Calculated properties

K2Li2GeS4 (space group C222, no. 21) by HSE06 hybrid DFT => unit cell volume (Z = 2) 441.9 Å³
Sb2Te3 (space group Pnma) by PET-OMAD-S+D3(BJ) (machine-learned potential) => unit cell volume (Z = 4) 586.6 Å³
PtAs2 (space group Pnnm, no. 58) by r2SCAN meta-GGA => cell volume 112.2 Å³, number of formula units Z 2
EuMg5 (space group P6/mmm, no. 191) by HSE06 hybrid DFT => volume of the conventional unit cell 165.9 Å³, number of formula units Z 1
CrSeBr (space group P42/mmc, no. 131) by r2SCAN meta-GGA => volume of the conventional unit cell (Z = 4) 284.5 Å³
Ca3Cr2O7 (space group Cmc21, no. 36) by r2SCAN meta-GGA => cell volume 539.0 Å³, number of formula units Z 4, volume per atom 11.23 Å³
V2W3Cr (space group Cmmm, no. 65) by r2SCAN meta-GGA => cell volume V 339.6 Å³, number of formula units Z 4, volume per atom 14.15 Å³
Sc3TiSn2N2 (space group P3m1, no. 156) by MACE-MPA-0 (machine-learned potential) => unit cell volume (8 atoms) 131.7 Å³
TiBi2Sb (space group Cmc21, no. 36) by AM05 => cell volume 401.5 Å³, number of atoms in the cell 16
In2Al2PSb3 (space group P3m1, no. 156) by rMS-RPBEl => conventional cell volume (8 atoms) 243.3 Å³
TaNi5 (space group Cmmm, no. 65) by MACE-MPA-0 (machine-learned potential) => cell volume 143.2 Å³, number of formula units Z 2, volume per atom 11.93 Å³
Ba2CaSeO6 (space group Fm-3m, no. 225) by MACE-MPA-0 (machine-learned potential) => unit cell volume (40 atoms) 574.2 Å³
TaNi (space group P4/nmm, no. 129) by DFT-LDA => unit cell volume 55.08 Å³, number of atoms in the cell 4
NiPtCuAl3 (space group Pmm2, no. 25) by DFT (PBEsol) => volume of the conventional unit cell 95.06 Å³, number of atoms in the cell 6, volume per atom 15.84 Å³
ZrTeH2 (space group R3m, no. 160) by DFT (PBEsol) => cell volume V (hexagonal axes, Z = 3) 164.5 Å³
CuInSn (space group I4mm, no. 107) by DFT (PBE) => volume of the unit cell 130.2 Å³, number of formula units Z 2, volume per atom 21.70 Å³
Ti2CoAu (space group P21/m, no. 11) by DFT (PBEsol) => unit cell volume (8 atoms) 117.9 Å³
SnTiS4 (space group P-4m2, no. 115) by PET-OMat-S (machine-learned potential) => unit cell volume 126.6 Å³, number of atoms in the cell 6
LaAu (space group Cmcm, no. 63) by vdW-DF => conventional cell volume 233.8 Å³, number of formula units Z 4
K2NaBr3 (space group Immm, no. 71) by HSE06 hybrid DFT => volume of the conventional unit cell (Z = 2) 403.9 Å³, volume per atom 33.65 Å³
PdNi2InSb (space group P3m1, no. 156) by HSE06 hybrid DFT => conventional cell volume (Z = 1) 81.41 Å³
TiMoCN (space group I-4m2, no. 119) by PET-MAD-S 1.6 (machine-learned potential) => unit cell volume 159.2 Å³, number of atoms in the cell 16
Cs2VF6 (space group P-3m1, no. 164) by r2SCAN+rVV10 => volume of the unit cell (9 atoms) 157.7 Å³, volume per atom 17.52 Å³
MoOsB3 (space group P63mc, no. 186) by r2SCAN meta-GGA => unit cell volume 98.40 Å³, number of formula units Z 2